First-principles data

Task: estimate the DFT-r2SCAN result for Mn5CrN2 (No. 65).
Answer: cell volume 190.9 Å³ and number of atoms in the cell 16

Q: What does DFT-r2SCAN give for ThBi2O4F2 (No. 15)?
A: The unit cell volume is 567.7 Å³, the number of formula units Z is 4 and the volume per atom is 15.77 Å³.